Computed values

## Sr6CdZr(BO3)6 in R-3
DFT-r2SCAN results
principal EFG component V_zz at the Zr site: 3.23 ×10²¹ V/m²
η_Q(Zr): 0.00
Zr quadrupolar coupling constant C_Q (absolute value): 13.8 MHz
maximum zirconium nuclear quadrupole resonance (NQR) frequency: 4.13 MHz
principal EFG component V_zz at the B site: 2.67 ×10²¹ V/m²
η_Q(B): 0.35

## V2Fe3Ge in P63/mmc
DFT-r2SCAN results
principal EFG component V_zz at the Ge site: -7.15 ×10²¹ V/m²
η_Q(Ge): 0.00
Ge quadrupolar coupling constant C_Q (absolute value): 33.9 MHz
maximum germanium nuclear quadrupole resonance (NQR) frequency: 5.65 MHz

## Hf2Ti3Sb2 in C2/m
DFT-r2SCAN results
principal EFG component V_zz at the Hf site: 13.8 ×10²¹ V/m²
η_Q(Hf): 0.66
Hf quadrupolar coupling constant C_Q (absolute value): 1121 MHz
maximum hafnium nuclear quadrupole resonance (NQR) frequency: 229 MHz
principal EFG component V_zz at the Sb site: 8.50 ×10²¹ V/m²
η_Q(Sb): 0.38

## Y5Rh6In in Immm
DFT-r2SCAN results
principal EFG component V_zz at the In site: -1.21 ×10²¹ V/m²
η_Q(In): 0.67
In quadrupolar coupling constant C_Q (absolute value): 22.6 MHz
maximum indium nuclear quadrupole resonance (NQR) frequency: 3.63 MHz

## CaHfCl6 in P-31c
r2SCAN+rVV10 results
principal EFG component V_zz at the Ca site: 1.01 ×10²¹ V/m²
η_Q(Ca): 0.00
Ca quadrupolar coupling constant C_Q (absolute value): 0.994 MHz
maximum calcium nuclear quadrupole resonance (NQR) frequency: 0.213 MHz
principal EFG component V_zz at the Hf site: 0.027 ×10²¹ V/m²
η_Q(Hf): 0.00

## SrNb2O6 in C2/m
DFT-r2SCAN results
principal EFG component V_zz at the Sr site: 5.25 ×10²¹ V/m²
η_Q(Sr): 0.15
Sr quadrupolar coupling constant C_Q (absolute value): 38.7 MHz
maximum strontium nuclear quadrupole resonance (NQR) frequency: 6.45 MHz
principal EFG component V_zz at the Nb site: -3.57 ×10²¹ V/m²
η_Q(Nb): 0.24

## ScRh4Sn3 in I4/mmm
DFT-r2SCAN results
principal EFG component V_zz at the Sc site: -0.84 ×10²¹ V/m²
η_Q(Sc): 0.00
Sc quadrupolar coupling constant C_Q (absolute value): 4.44 MHz
maximum scandium nuclear quadrupole resonance (NQR) frequency: 0.952 MHz
principal EFG component V_zz at the Rh site: -0.61 ×10²¹ V/m²
η_Q(Rh): 0.67

## CsPb2InCl8 in P-1
r2SCAN+rVV10 results
principal EFG component V_zz at the Cs site: -4.36 ×10²¹ V/m²
η_Q(Cs): 0.84
Cs quadrupolar coupling constant C_Q (absolute value): 0.361 MHz
maximum cesium nuclear quadrupole resonance (NQR) frequency: 0.072 MHz
principal EFG component V_zz at the Pb site: -16.8 ×10²¹ V/m²
η_Q(Pb): 0.65

## NiAu3Bi8 in R-3
r2SCAN+rVV10 results
principal EFG component V_zz at the Ni site: -1.54 ×10²¹ V/m²
η_Q(Ni): 0.00
Ni quadrupolar coupling constant C_Q (absolute value): 6.02 MHz
maximum nickel nuclear quadrupole resonance (NQR) frequency: 3.01 MHz

## Ni2VS3 in P21/m
r2SCAN+rVV10 results
principal EFG component V_zz at the V site: -3.70 ×10²¹ V/m²
η_Q(V): 0.14
V quadrupolar coupling constant C_Q (absolute value): 4.65 MHz
maximum vanadium nuclear quadrupole resonance (NQR) frequency: 0.994 MHz

## LaWMoSi2C in Pmmm
DFT-r2SCAN results
principal EFG component V_zz at the C site: 2.59 ×10²¹ V/m²
η_Q(C): 0.22

## Mg14HfZr in Pm
DFT-r2SCAN results
principal EFG component V_zz at the Hf site: 7.22 ×10²¹ V/m²
η_Q(Hf): 0.61
Hf quadrupolar coupling constant C_Q (absolute value): 588 MHz
maximum hafnium nuclear quadrupole resonance (NQR) frequency: 121 MHz
principal EFG component V_zz at the Zr site: 1.97 ×10²¹ V/m²
η_Q(Zr): 0.99

## K2VBr2Cl4 in I4/m
r2SCAN+U+rVV10 results
principal EFG component V_zz at the K site: 0.183 ×10²¹ V/m²
η_Q(K): 0.17
K quadrupolar coupling constant C_Q (absolute value): 0.267 MHz
maximum potassium nuclear quadrupole resonance (NQR) frequency: 0.134 MHz
principal EFG component V_zz at the V site: 8.12 ×10²¹ V/m²
η_Q(V): 0.57

## K2TlInSe4 in I-4
r2SCAN+rVV10 results
principal EFG component V_zz at the Tl site: 21.0 ×10²¹ V/m²
η_Q(Tl): 0.00
principal EFG component V_zz at the In site: 10.8 ×10²¹ V/m²
η_Q(In): 0.00
In quadrupolar coupling constant C_Q (absolute value): 202 MHz
maximum indium nuclear quadrupole resonance (NQR) frequency: 33.7 MHz

## BiCrS2 in R-3m
DFT-r2SCAN results
principal EFG component V_zz at the Bi site: 69.2 ×10²¹ V/m²
η_Q(Bi): 0.00
Bi quadrupolar coupling constant C_Q (absolute value): 706 MHz
maximum bismuth nuclear quadrupole resonance (NQR) frequency: 118 MHz
principal EFG component V_zz at the Cr site: 1.16 ×10²¹ V/m²
η_Q(Cr): 0.00

## PaGeO4Br in C2/m
DFT-r2SCAN results
principal EFG component V_zz at the Br site: -12.9 ×10²¹ V/m²
η_Q(Br): 0.96
Br quadrupolar coupling constant C_Q (absolute value): 96.2 MHz
maximum bromine nuclear quadrupole resonance (NQR) frequency: 55.0 MHz